First-principles data

Within r²SCAN, Au4In3Sn5 (P-4m2) is found to have a bulk modulus B of 72 GPa.
Within r2SCAN+rVV10, half-Heusler ScPdBi (#216) is found to have a bulk modulus B of 100 GPa.
rhombohedral ordered Sc<sub>0.5</sub>In<sub>0.5</sub>N (#160) was studied in PET-OMat-S+D3(BJ) (machine-learned potential), where its bulk modulus B equals 133 GPa.
tetragonal NaCaRh<sub>4</sub>As<sub>4</sub> (#123) was studied in r²SCAN, where its bulk modulus B equals 62 GPa.